{"compound": "Be3ZnTe3S", "space_group": "R3m", "method": "HSE06", "lattice constant a [Å]": 7.870, "lattice constant c [Å]": 9.692, "density [g/cm³]": 4.862, "mean distance to the nearest neighbour [Å]": 2.309}
{"compound": "AlPdPr", "space_group": "#189", "method": "r2SCAN", "bulk modulus [GPa]": 88}
{"compound": "AlTiHf", "space_group": "#164", "method": "r2SCAN", "formation energy [eV/atom]": -0.29}
{"compound": "CrZrO4", "space_group": "P2/c", "method": "r2SCAN+U", "mean on site force constant (Cr) [N/m]": 402, "mean on site force constant (Zr) [N/m]": 291, "mean on site force constant (O) [N/m]": 226}
{"compound": "Al6MoO12", "space_group": "R-3", "method": "r2SCAN", "mean linear thermal expansion at 300 K in the full quasi-harmonic approximation by r2SCAN [10⁻⁶/K]": 7.8, "share of the positive part of the expansion at 300 K that modes with a negative Grüneisen parameter cancel, by r2SCAN [%]": 0.00}
{"compound": "SnNbF7", "space_group": "P21/m", "method": "r2SCAN+rVV10", "hole density of states mass [m_e]": 9.0, "effective density of valence states at 300 K [per cm³]": 6.8e+20, "distance to the next valence band [eV]": 0.02}
{"compound": "AgTaCl6", "space_group": "R-3", "method": "PET-OMAD-S (machine-learned potential)", "lowest optical phonon at the zone centre (negative if imaginary) [cm⁻¹]": 46.67}
{"compound": "In2Au3Ag2", "space_group": "#12", "method": "r2SCAN", "resistivity times mean free path along worst axis [×10⁻¹⁶ Ω m²]": 11.5}
{"compound": "Ru3Zr2Yb", "space_group": "#123", "method": "r2SCAN", "states at Fermi level with spin-orbit coupling [per eV per atom]": 0.89}
{"compound": "Zn4Cu2Pd", "space_group": "#139", "method": "r2SCAN", "mean Bader charge (Pd) [e]": -0.63, "mean Bader charge (Cu) [e]": -0.20, "mean Bader charge (Zn) [e]": 0.26}
{"compound": "alpha2-trititanium aluminide", "method": "LDA", "remark": "doubtful: it includes the strain energy of another functional's geometry", "formation energy [eV/atom]": -0.27, "lab value": "formation enthalpy -101.2 kJ/mol (from fcc Al and alpha-Ti)"}
{"compound": "RhZnSr2O5", "space_group": "#36", "method": "r2SCAN", "field gradient Vzz (Zn) [×10²¹ V/m²]": 15.0, "field gradient's asymmetry (Zn)": 0.13, "quadrupole coupling size (Zn) [MHz]": 44.2, "highest NQR line (Zn) [MHz]": 13.2, "field gradient Vzz (Rh) [×10²¹ V/m²]": 8.63, "field gradient's asymmetry (Rh)": 0.99}